GGA-PBEsol predicts that PtCsFrH₂ (space group P4/nmm, No. 129) has an energy relative to the P4/mmm order of -0.645 meV/atom.